Calculated properties

When γ-TiAl(001) (space group P4/mmm, No. 123) is calculated with DFT (r2SCAN), the surface energy γ is 2.31 J/m^2.
When Ti6P2N (space group C2/m, No. 12) is calculated with DFT (r2SCAN), the density of states at the Fermi level is 0.69 per eV per atom.